Compound  Space group  Functional  Result  experimental value
Ca7H12Br2  P-6  r2SCAN  energy above hull (E_hull) 7 meV per atom; cohesive energy 3.07 eV per atom; ρ 2.62 g cm⁻³  -
Sr₂AgF₆  Cmce  r2SCAN  energy above hull (E_hull) 3 meV per atom; cohesive energy 4.58 eV per atom; ρ 4.67 g cm⁻³  -
CaZrO3  R3c  r2SCAN  energy above hull (E_hull) 12 meV per atom; cohesive energy 6.84 eV per atom; ρ 4.49 g cm⁻³  CaZrO3 (perovskite type, Pnma): density 4.621 g/cm³ (X-ray cell volume)
Ba₃Se₂S  P-3m1  r2SCAN+rVV10  energy above hull (E_hull) 4 meV per atom; cohesive energy 4.94 eV per atom; ρ 4.77 g cm⁻³  -
Ra4Mn3AmO12  R-3m  r2SCAN+U  energy above hull (E_hull) 0.0 meV per atom; ρ 8.61 g cm⁻³; SOC-corrected formation energy -2.670 eV per atom  -
HgNpO₂(TeO₃)₂  C2/m  r2SCAN+rVV10  energy above hull (E_hull) 8 meV per atom; cohesive energy 4.45 eV per atom; ρ 7.31 g cm⁻³; SOC-corrected formation energy -1.658 eV per atom  -
BaSi₂O₂N₂  Cmc2₁  r2SCAN  energy above hull (E_hull) 0.0 meV per atom; cohesive energy 6.09 eV per atom; ρ 4.53 g cm⁻³  -
CsTl₂LaCl₆  R3  r2SCAN+rVV10  energy above hull (E_hull) 85 meV per atom; cohesive energy 3.80 eV per atom; ρ 4.15 g cm⁻³; SOC-corrected formation energy -2.005 eV per atom  -
Ag₂Zn(CO₃)₂  R-3  r2SCAN  energy above hull (E_hull) 35 meV per atom; cohesive energy 4.73 eV per atom; ρ 5.46 g cm⁻³  -
Na₂Ga₂O₃  C2/m  r2SCAN  energy above hull (E_hull) 17 meV per atom; cohesive energy 4.12 eV per atom; ρ 4.22 g cm⁻³  -
CdAl₄O₇  C2/c  r2SCAN  energy above hull (E_hull) 20 meV per atom; cohesive energy 5.89 eV per atom; ρ 3.78 g cm⁻³  -
Cs₂RbAgCl₄  Cmcm  r2SCAN+rVV10  energy above hull (E_hull) 75 meV per atom; cohesive energy 3.19 eV per atom; ρ 3.51 g cm⁻³  -
C19H17BrO2  P-1  r2SCAN+rVV10  energy above hull (E_hull) 188 meV per atom; cohesive energy 5.06 eV per atom; ρ 1.56 g cm⁻³  -
C₆H₆NNaO₃S  P2₁/c  r2SCAN+rVV10  energy above hull (E_hull) 165 meV per atom; cohesive energy 4.84 eV per atom; ρ 1.72 g cm⁻³  -
LaPS₄  P2₁/m  r2SCAN+rVV10  energy above hull (E_hull) 76 meV per atom; cohesive energy 4.60 eV per atom; ρ 3.34 g cm⁻³  -
CeCl3·7H2O  P-1  r2SCAN+rVV10  energy above hull (E_hull) 0.0 meV per atom; cohesive energy 3.80 eV per atom; ρ 2.37 g cm⁻³  density 2.244 g/cm³ (X-ray density)